First-principles data

melt-quenched amorphous Se35Te35Ge15P15; r2SCAN+rVV10 (remark: a learned potential made the glass); electronic dielectric constant: 10.0; static dielectric constant: 13.6